DFT results

We ran DFT (PBEsol) on tetragonal Mg1 Pb4 Se4 Te1 (space group I4/m) and found that its minimum optical phonon frequency ω_min at the Γ point (imaginary modes negative) is 39.44 cm⁻¹.
We ran DFT-LDA on rhombohedral Ag1 O2 Y1 (space group R-3m) and found that its minimum optical phonon frequency ω_min at the Γ point (imaginary modes negative) is 87.38 cm⁻¹.
When K2TlVSe4 (space group I-42m) (+1% uniaxial strain along [001]) is calculated with HSE06 hybrid DFT, the minimum optical phonon frequency ω_min at the Γ point (imaginary modes negative) is 41.08 cm⁻¹.
When Zn2Cd3Te5 (space group I-4m2) is calculated with r2SCAN+D3(BJ), the minimum optical phonon frequency ω_min at the Γ point (imaginary modes negative) is 30.04 cm⁻¹, the orientationally averaged electronic relative permittivity ε_r,∞ is 7.668 and the n_avg (long-wavelength limit, mean over directions) is 2.769.